Calculated properties

At the r²SCAN+D3(BJ)+SOC level, Bi substituting for Zr in Y5Zr3N8 in R-3m (1 in 6) shows a DOS near E$_{F}$ (about ±0.4 eV) of 0.182 states/eV per atom.
At the DFT (PBEsol) level, a neutral vacant Zn site (Vac$_{\mathrm{Zn}}$) (site 5 of 6) in intermetallic ScNi$_{2}$Zn$_{10}$ in P$\bar{1}$, no. 2 (simulation box of 26 atoms) shows a DOS near E$_{F}$ (about ±0.4 eV) of 0.442 states/eV per atom.
At the WC level, YRu$_{2}$GeP in I4mm, no. 107 shows a DOS near E$_{F}$ (about ±0.4 eV) of 0.389 states/eV per atom.
According to r2SCAN meta-GGA, Ta3W3Mo in R3m has a DOS near E$_{F}$ (about ±0.4 eV) of 0.591 states/eV per atom.
At the DFT-LDA level, intermetallic Ca$_{2}$Au$_{3}$InGa$_{4}$ in P$\bar{4}$m2, no. 115 shows a DOS near E$_{F}$ (about ±0.4 eV) of 0.408 states/eV per atom.
At the HSE06 hybrid DFT level, W incorporated on the Hf sublattice (W$_{\mathrm{Hf}}$) in hafnium tritelluride in P2$_{1}$/m, no. 11 (1 of 8 replaced) shows a DOS near E$_{F}$ (about ±0.4 eV) of 0.226 states/eV per atom.
According to r2SCAN meta-GGA, the nickel palladium boride Ni$_{3}$PdB$_{2}$ in Pm, no. 6 has a DOS near E$_{F}$ (about ±0.4 eV) of 0.470 states/eV per atom.
At the r2SCAN meta-GGA level, Na incorporated on the Ti sublattice (Na$_{\mathrm{Ti}}$) (12-fold site) in titanium telluride Ti$_{5}$Te$_{4}$ in I4/m, no. 87 (1 of 15 replaced) shows a DOS near E$_{F}$ (about ±0.4 eV) of 0.814 states/eV per atom.
At the r²SCAN+SOC level, neutral Mg on the Au site (Mg$_{\mathrm{Au}}$) (9-fold site) in intermetallic SrMg$_{6}$Au$_{4}$ in P$\bar{6}$m2, no. 187 (simulation box of 33 atoms) shows a DOS near E$_{F}$ (about ±0.4 eV) of 0.419 states/eV per atom.
At the DFT (PBEsol) level, the rubidium iron iodide RbFeI$_{3}$ in P6$_{3}$/mmc, no. 194 (spin-parallel state) shows a DOS near E$_{F}$ (about ±0.4 eV) of 0.700 states/eV per atom, a near-E$_{F}$ spin polarization of -93.63 % and a highest spin magnetic moment among all atomic sites of 3.333 Bohr magnetons.
According to DFT (PBEsol), Ti2ZrCoRh2 in I4mm has a DOS near E$_{F}$ (about ±0.4 eV) of 0.899 states/eV per atom, a near-E$_{F}$ spin polarization of 2.01 % and a formation energy referenced to the P4/mmm phases of Ti$_{2}$ZrCo$_{3}$ and Ti$_{2}$ZrRh$_{3}$ of 10.96 meV/atom.